Crystal  Symmetry  System  Theory  Remark  Result
MoInSbO6  P42nm  -  r²SCAN  -  Weiss temperature θ_W -71 K
AlFe2Ge  Fm-3m  -  r²SCAN  -  maximum on-site magnetic moment 1.17 Bohr magnetons; saturation magnetic polarisation J_s 0.00 T; spin polarization ratio at the Fermi energy (absolute value) 0.00 %; energy advantage of parallel spin alignment over the best alternative arrangement -18 meV per magnetic atom
Na2KP(100) surface  Pmmn  4.9 Å slab  LDA  doubtful: it includes the strain energy of another functional's geometry  surface energy σ 0.4 J/m²
In3AlSb4  P-43m  interstitial H  the study of a defect (r2SCAN+rVV10, against HSE06's band edges)  -  defect formation enthalpy at mid-gap E_F under the growth conditions most favourable to the defect 1.82 eV
Hf4In2CP  P-3m1  -  r²SCAN  -  ω_p 3.33 eV; root-mean-square Fermi velocity 4.46 ×10⁵ m/s; figure of merit ρ_0λ 22.8 ×10⁻¹⁶ Ω m²; lowest plasma frequency ω_p 2.38 eV; highest plasma frequency ω_p in any direction 3.72 eV; product of resistivity and electron mean free path along the most favourable axis 18.8 ×10⁻¹⁶ Ω m²
CuY4Te3  Cmmm  -  HSE06  -  Λ_50 at 300 K (phonon BTE, HSE06) 18.0 nm; HSE06-BTE ratio of four-phonon to total scattering for heat-conducting modes at T = 300 K 13.4 %
CuLiNi4  P2/m  -  HSE06  -  theoretical band gap E_g 0.0 eV
MnNiSe2  P-3m1  at a temperature of 300 K  r²SCAN  -  size of cubic forces relative to harmonic forces in per cent for classical thermal motion 21; 4ph percentage of the scattering rate of heat-carrying modes 15; percentage of κ_lat carried by phonon coherences 5
InWO4  Cmmm  +2% biaxial strain parallel to (001)  PBEsol  -  lowest zone-center optical phonon frequency (negative if imaginary) 102.0 cm-1
Sc3SnO2  P63/mmc  on the lattice of Sc3SnN2  r²SCAN  -  average nearest-neighbor distance 2.386 Å; mean distance d_avg of the 6 nearest atoms from the O site 2.268 Å
TiMg3SrN4  I41/a  Ho_Sr center  HSE06  further charges may be stable; 4f levels left out  (1+/0) CTL above the VBM 3.23 eV; (1+/0) CTL below the CBM 0.37 eV; (0/1-) CTL above the VBM 3.37 eV; (0/1-) CTL below the CBM 0.22 eV
Au8Ag7LiF32  I422  -  PBE0  -  magnetic moment per atom 0.0 μB/atom
SnPdMg  F-43m  -  r²SCAN  -  Pd 4d partial density of states at the Fermi level per eV per Pd atom 0.20; Sn 5s partial density of states at the Fermi level per eV per Sn atom 0.058; Sn 5p partial density of states at the Fermi level per eV per Sn atom 0.78
P63/mmc LiO(0001) on Pnma BaCO3(001)  -  -  r2SCAN+rVV10  -  separation work 1.36 J/m²; minimum distance across the interface d_min 1.77 Å; interface dipole Δ 0.0347 eV
Sr3GaP3  Cmce  -  r2SCAN+rVV10  -  bulk modulus B 53 GPa
Ba2TeO5  C2  -  HSE06  -  clamped-ion dielectric permittivity ε(∞) 2.86; refractive index 1.69; birefringence 0.067; reflectance in the transparent region below the gap 0.066; electronic polarizability α_e 14.9 Å³ per formula unit
MnRbI2Cl  P4/mmm  -  r2SCAN+U+rVV10  -  hull distance 39 meV/atom; mass per unit volume 4.20 g/cm³; energy of formation including the spin-orbit interaction -1.392 eV/atom
Ti3Zr3N  Fd-3m  -  r²SCAN  -  magnetic moment per atom 0.4 μB/atom
NbLa3O7(100) surface  Pnma  terminated by a half-occupied layer of O, with LaNb, a half-occupied layer of O, La4O6 and 4 O beneath, from the bulk band edges  r²SCAN  -  surface ionization energy 5.6 eV
hexagonal Zn(0001) contact on hexagonal BN(0001), coincidence cell 2  -  -  r2SCAN+rVV10 with HSE06 band edges  this method failed a lab check: a barrier's change between two metals on one substrate  barrier height Φ_Bn 2.53 eV; barrier height Φ_Bp 2.98 eV
Y0.4O0.6 glass  -  Zn_Y center  HSE06  this method missed its lab check; a learned potential made the glass  std. dev. over sites, vertical level vs. VBM, 0 → -1 0.33 eV
Mg3W2N6  I4/mmm  -  PET-MAD-S 1.6 (machine-learned potential)  -  mean atomic volume 12 Å^3/atom
Sc2GeS(10-11) surface  R-3m  terminated by a half-occupied layer of Ge, with Sc beneath  r²SCAN  -  surface energy σ 1.5 J/m²
C12H22Br2  C2/c  -  r2SCAN+rVV10  -  electron effective mass m_n* (density of states) 2.1 mₑ; N_C (300 K) 7.8e+19 cm^-3; energy of the next conduction band above the lowest one 0.67 eV; m_h 1.3 mₑ; valence-band density-of-states effective mass 2.1 mₑ; valence-band effective DOS at 300 K 7.5e+19 cm^-3
AuZr4C2Sb  P-6m2  -  r²SCAN  -  Zr 4d partial density of states at the Fermi level per eV per Zr atom 0.84; Au 5d partial density of states at the Fermi level per eV per Au atom 0.11; C 2p partial density of states at the Fermi level per eV per C atom 0.15; Sb 5s partial density of states at the Fermi level per eV per Sb atom 0.008; Sb 5p partial density of states at the Fermi level per eV per Sb atom 0.37
LaGaOSe2  Pbcm  -  r²SCAN  -  max. Γ phonon freq. (computed cell) 666.9 cm-1
ErPO4  I41/amd  -  r²SCAN  -  low-frequency dielectric constant 8
Ga4P2AsSb  Pmm2  -  r²SCAN  -  hole effective mass m_h* harmonically averaged over directions 0.170 mₑ
AlSe  P63/mmc  -  r2SCAN+rVV10  -  max. principal κ_L (300 K, BTE, r2SCAN) 35.22 W m-1 K-1
H6O2KAlF6  Pa-3  -  r²SCAN  -  average QTAIM charge of K 0.91 e; average QTAIM charge of Al 2.64 e; average QTAIM charge of O -1.30 e; average QTAIM charge of H 0.70 e; average QTAIM charge of F -0.85 e
C6H4Ag2AsNO6  P21  -  r2SCAN+rVV10 shifted to the HSE06 gap  -  long-wavelength refractive index 1.92; clamped-ion dielectric permittivity ε(∞) 3.67; refractive index at a wavelength of 589 nm 2.01; birefringence in the long-wavelength limit 0.113; Δn(589 nm) 0.117; photon energy hν at the 1 per micron onset of direct absorption 2.50 eV
Zn7MgO8(11-20) surface  P3m1  terminated by a half-occupied layer of Zn4O4, with MgZn3O4 beneath  r²SCAN  -  surface energy σ 1.2 J/m²